1. R3c LiNbO3(11-20) on P-1 HfZrO4(110) [baddeleyite (110)]: r²SCAN+rVV10 interface separation energy 2.11 J m⁻², shortest interatomic distance across the interface 2.00 Å, dipole potential step across the interface 1.25 eV
2. Ba2LaTaO6 [R-3], -0.75% uniaxial strain along [1-100]: DFT-r2SCAN (remark: doubtful) harmonic average of the effective mass of holes over crystal directions 1.678 mₑ